Simulation summary

- orthorhombic HfTa₅ (Cmmm, #65): r2SCAN resistivity–mean free path product along the worst axis 8.42 ×10⁻¹⁶ Ω m²
- tetragonal Sr₂Pd₄GeAs₃ (P4̄m2, #115): r2SCAN E_form -0.80 eV per atom
- monoclinic Cu₃Se₂Cl (Cc, #9): r2SCAN first-neighbor distance r(Cu–Se) 2.31 Å, first-neighbor distance r(Cu–Cl) 2.38 Å
- monoclinic K₃NdP₂S₈ (P2₁/c, #14): r2SCAN+rVV10 conduction-band density-of-states effective mass 2.7 mₑ, effective density of states in the conduction band at 300 K 1.1e+20 per cm³, CB1–CB2 separation 0.00 eV, effective mass of holes 1.4 mₑ, hole DOS mass m_dh 3.3 mₑ, VB effective density of states at 300 K 1.5e+20 per cm³
- orthorhombic Sm₃ReO₇ (Amm2, #38): r2SCAN maximum sphere-projected spin moment m_s without 4f moments 0.80 μB, average spin splitting in the highest 1 eV of occupied states 0.008 eV, avg. spin splitting (CBM to CBM + 1 eV) 0.004 eV, energy change from the most favourable altermagnetic order to the most favourable competing order -0.3 meV per magnetic atom
- Ti4CrBi2 (I4/mcm): r2SCAN+SOC orbital moment of Ti for c-axis magnetisation -0.004 μB, orbital moment of Cr for c-axis magnetisation -0.006 μB, Ti orbital moment for magnetization along the a axis -0.006 μB, Cr orbital moment for magnetization along the a axis -0.017 μB
- hexagonal SbB₂N₃ (P6₃/m, #176): vdW-DF3-opt2 (remark: doubtful: it includes the strain energy of another functional's geometry) E_form -0.24 eV per atom
- RbNbO3 (P4mm): r2SCAN (remark: without LO-TO splitting) ω_max(Γ) 854 cm-1